Simulation summary

Calculations on a CuAl$_{3}$As$_{2}$Se$_{2}$(001) slab [P$\bar{4}$m2, #115] (terminated by a half layer of Cu, with Se beneath, from the bulk band edges) with HSE06 yield a surface EA of 3.42 eV.
Calculations on a (110) slab of potassium indium diphosphate (KInP$_{2}$O$_{7}$) [P2$_{1}$/c, #14] (O-terminated, with a half layer of K$_{2}$O$_{2}$ and K beneath, from the bulk band edges) with r²SCAN yield a surface EA of 2.34 eV.